## FeZr₆Te₂(101̄0) surface [P6̄2m, hexagonal], Zr-terminated, with Te beneath
r²SCAN results
vacuum work function: 3.50 eV

## BeHg₂Te₃ [Cmc2₁, orthorhombic]
AMSET (on r2SCAN's bands) results
electron drift mobility in the PV cell: 795.4 cm2/V·s
hole mobility μ_p in the solar cell: 67.8 cm2/V·s